Within r2SCAN+rVV10, SnTaS3 in Pnma is found to have a Sn 5s PDOS at E_F (states/eV/Sn atom) of 0.047, a Sn 5p PDOS at E_F (states/eV/Sn atom) of 0.22, a Ta 5d PDOS at E_F (states/eV/Ta atom) of 1.10 and a S 3p PDOS at E_F (states/eV/S atom) of 0.14. Hf2RuSi2 in C2/m was studied in r²SCAN, where its Hf 5d PDOS at E_F (states/eV/Hf atom) equals 0.48, its Ru 4d PDOS at E_F (states/eV/Ru atom) equals 0.46 and its Si 3p PDOS at E_F (states/eV/Si atom) equals 0.11. Within r²SCAN, SrY12Ni6 in Im-3 is found to have an Y 4d PDOS at E_F (states/eV/Y atom) of 0.53, a Sr 4d PDOS at E_F (states/eV/Sr atom) of 0.44 and a Ni 3d PDOS at E_F (states/eV/Ni atom) of 0.17. pyrochlore-type PbTcO3 was studied in r²SCAN, where its Pb 6s PDOS at E_F (states/eV/Pb atom) equals 0.037, its Pb 6p PDOS at E_F (states/eV/Pb atom) equals 0.051, its Tc 4d PDOS at E_F (states/eV/Tc atom) equals 0.48 and its O 2p PDOS at E_F (states/eV/O atom) equals 0.14. Within r²SCAN, ZrTi2Zn in P4/mmm is found to have a Zr 4d PDOS at E_F (states/eV/Zr atom) of 0.82, a Ti 3d PDOS at E_F (states/eV/Ti atom) of 0.90 and a Zn 3d PDOS at E_F (states/eV/Zn atom) of 0.017. PdCu2Zn in P4/mmm was studied in r²SCAN, where its Pd 4d PDOS at E_F (states/eV/Pd atom) equals 0.12, its Cu 3d PDOS at E_F (states/eV/Cu atom) equals 0.048 and its Zn 3d PDOS at E_F (states/eV/Zn atom) equals 0.007. Pd6Sn2S in P-62m was studied in r²SCAN, where its Pd 4d PDOS at E_F (states/eV/Pd atom) equals 0.21, its Sn 5s PDOS at E_F (states/eV/Sn atom) equals 0.053, its Sn 5p PDOS at E_F (states/eV/Sn atom) equals 0.30 and its S 3p PDOS at E_F (states/eV/S atom) equals 0.38. ZrNb in P4/nmm was studied in r²SCAN, where its Zr 4d PDOS at E_F (states/eV/Zr atom) equals 1.31 and its Nb 4d PDOS at E_F (states/eV/Nb atom) equals 1.07.